With r²SCAN with HSE06 band edges, we obtain for an O self-interstitial in RbSmO2 (R-3m) a spectral width of the emission at T = 300 K (h⁺ capture, initial q = -2) of 0.65 eV.

With r²SCAN with HSE06 band edges, we obtain for a F substitutional on O in clinopyroxene CaMgGe2O6 (8f site at (0.14, 0.26, 0.66)) a spectral width of the emission at T = 300 K (h⁺ capture, initial q = -1) of 0.80 eV.

Calculations on antisite Sr on the Ca sublattice in Sr2CaWO6 (P21/c) with r²SCAN with HSE06 band edges (remark: further charges may be stable) yield a 300 K emission peak width (FWHM) for capture of a CBM electron by the +1 charge state of 0.75 eV.

Calculations on a Ho substitutional on Ba in Ba7Zr(BO3)6 (R-3) (on the 3a site, fractional coordinates 0, 0, 0) with r²SCAN with HSE06 band edges (remark: further charges may be stable) yield a spectral width of the emission at T = 300 K (h⁺ capture, initial q = 0) of 0.78 eV.

With HSE06 hybrid DFT, we obtain for a Mg substitutional on Al in ordered Ga0.25Al1.75O3 (R-3) (18f site at (0.0, 0.5, 0.15)) (remark: further charges may be stable) a 300 K emission peak width (FWHM) for capture of a CBM electron by the 0 charge state of 0.81 eV.

Calculations on interstitial V in V2O5 (C2/m) with r²SCAN+rVV10 with HSE06 band edges (remark: further charges may be stable) yield a 300 K emission peak width (FWHM) for capture of a CBM electron by the +4 charge state of 0.39 eV.

With r²SCAN with HSE06 band edges, we obtain for Li on Ca's site in anorthite (CaAl2Si2O8) (P-1) (site 2i at 0.19 0.08 0.08) (remark: further charges may be stable) a 300 K emission peak width (FWHM) for capture of a CBM electron by the 0 charge state of 0.88 eV.

Calculations on a N substitutional on O in monoclinic zirconium dioxide (Wyckoff position 4e at (0.43, 0.17, 0.66)) with r²SCAN with HSE06 band edges (remark: further charges may be stable) yield a 300 K emission peak width (FWHM) for capture of a CBM electron by the 0 charge state of 0.62 eV.

Calculations on a F substitutional on O in corundum-type Mg4Ta2O9 (Wyckoff 6f, x = 0.29, y = 0, z = 0.25) with HSE06 hybrid DFT yield a spectral width of the emission at T = 300 K (h⁺ capture, initial q = 0) of 0.79 eV.

Calculations on a La substitutional on Ca in double perovskite calcium magnesium tungstate with r²SCAN with HSE06 band edges (remark: further charges may be stable) yield a spectral width of the emission at T = 300 K (h⁺ capture, initial q = 0) of 0.67 eV.

Calculations on a S substitutional on Cl in actinium chloride (P63/m) with r²SCAN+rVV10 with HSE06 band edges yield a 300 K emission peak width (FWHM) for capture of a CBM electron by the 0 charge state of 0.54 eV.

With r²SCAN with HSE06 band edges, we obtain for a Sr substitutional on Ag in ordered AgTe0.5S1.5 (Cc) (on the 4a site, fractional coordinates 0.0, 0.28, 0.46) a spectral width of the emission at T = 300 K (h⁺ capture, initial q = -1) of 0.31 eV.

Calculations on Mo on Nb's site in Nb2MoO8 (P1) (site 1a at 0 0 0) with r²SCAN with HSE06 band edges (remark: further charges may be stable) yield a spectral width of the emission at T = 300 K (h⁺ capture, initial q = 0) of 0.65 eV.

Calculations on N on S's site in orthorhombic GeS (Pnma) with r²SCAN+rVV10 with HSE06 band edges yield a 300 K emission peak width (FWHM) for capture of a CBM electron by the 0 charge state of 0.26 eV.

Calculations on a Cr substitutional on Sn in TiSnO4 (I41md) with r²SCAN with HSE06 band edges yield a 300 K emission peak width (FWHM) for capture of a CBM electron by the 0 charge state of 0.62 eV.

Calculations on a Cu substitutional on Zn in zinc cyanamide (I-42d) with r²SCAN with HSE06 band edges yield a 300 K emission peak width (FWHM) for capture of a CBM electron by the 0 charge state of 0.51 eV.